DFT results

CaAcTl2 in Fm-3m by DFT-r2SCAN -> total magnetization per formula unit 0.00 μ_B
nickel lead oxide Ni2PbO4 in Fd-3m, #227 by WC (remark: another spin order may be lower) -> total spin moment per formula unit 3.10 μB